Q: What does rVV10 give for C12H12S4 (P21/c) (P = 8 GPa) (remark: doubtful: the cell isn't fully relaxed)?
A: The mean electron mass is 3.69 electron masses.

Task: estimate the r2SCAN+rVV10 result for C6H4Cl2CoN2 (Pnma).
Answer: mean electron mass 21.00 electron masses